Computed values

DFT-HSE06 gives NiSi3P4 [I-42m] a computed band gap Eg of 0.9 eV.

DFT-HSE06 gives vacancy-ordered double perovskite K2PdCl6 [Fm-3m, no. 225] a computed band gap Eg of 2.2 eV.